We ran r2SCAN+rVV10 with HSE06 band edges on Fm-3m K2O(110) on P-4m2 AlGaAs2(100) [zincblende (110)], fit 3 and found that its valence offset (film less substrate) is -0.963 eV and its conduction offset (film less substrate) is 0.502 eV.